Computed values

| Formula | Symmetry | Theory | Absorption of a small sphere in water (400 to 700 nm) [μm²/μm³] | Absorption of a small sphere in water (700 to 1350 nm) [μm²/μm³] |
|---|---|---|---|---|
| orthorhombic Ag₄Mg₅Ca₂ | Fmmm | r2SCAN | 26 | 3.3 |
| hexagonal Al₃Pd₂RhZr₃ | P-62m | r2SCAN | 15 | 4.3 |
| monoclinic Sc₆Ge₂BiSe₃ | C2/m | r2SCAN | 15 | 5.0 |
| NbPd9Sn2 | P4/mmm | r2SCAN | 12 | 2.7 |
| Mg2Rh3Sn | P-3m1 | r2SCAN | 20 | 5.8 |
| orthorhombic PtTi | Pnma | r2SCAN | 11 | 3.7 |
| tetragonal ScGeO | P4/nmm | r2SCAN | 12 | 4.0 |
| cubic IrCo₄Hf | F-43m | r2SCAN | 12 | 3.8 |
| tetragonal Ni₂CoTi₃ | P4/mmm | r2SCAN | 10 | 7.9 |
| La2Pd2Bi | P4/mbm | r²SCAN+rVV10 | 14 | 5.7 |
| tetragonal SnCu₂GeAs₄ | I-4 | r2SCAN | 15 | 12 |
| trigonal Au₇Cu₃Pd | P3m1 | r2SCAN | 24 | 4.1 |
| Sr2Ir2Ga2B | C2/m | r2SCAN | 18 | 7.6 |
| Hf4AuC2 | Cmcm | r2SCAN | 19 | 6.2 |
| tetragonal FeVNb₂ | P4/mmm | r2SCAN | 11 | 4.0 |
| tetragonal AuPtTi | P4/nmm | r2SCAN | 7.8 | 3.1 |
| cubic Al₃FeLa | Pm-3m | r2SCAN | 11 | 4.4 |
| ZrSiP2 | Pm | r2SCAN | 7.5 | 2.3 |
| tetragonal Al₅Zn₂Zr | I4/mmm | r2SCAN | 9.1 | 2.8 |
| orthorhombic Al₃Au₅La₂ | Ibam | r2SCAN | 27 | 4.2 |
| tetragonal PdNi₂Mg₂Sc₅ | P4/mbm | r2SCAN | 22 | 5.8 |
| tetragonal Sn₂Ag₆Ca | P4/mmm | r2SCAN | 20 | 6.6 |
| monoclinic Al₆ZnAg₅ | C2/m | r2SCAN | 9.9 | 2.6 |
| trigonal InAu₂Sc₃ | P-3m1 | r2SCAN | 18 | 6.5 |
| orthorhombic GaIn₄Sr | Cmcm | r2SCAN | 9.5 | 2.6 |
| Sr2AuGa | P21/m | r2SCAN | 35 | 7.1 |
| tetragonal Al₂Zn | I4/mmm | r2SCAN | 4.0 | 1.1 |
| tetragonal Ru₄MoHf₅ | P4/mmm | r2SCAN | 12 | 5.0 |
| tetragonal AuPdTi₂ | P4/mmm | r2SCAN | 18 | 6.0 |
| orthorhombic GaAg₅Ca₆ | Cmmm | r2SCAN | 44 | 5.4 |
| orthorhombic SnPd₄Y | Pbam | r2SCAN | 20 | 5.8 |
| NbGe2 | P6422 | r2SCAN | 7.6 | 3.1 |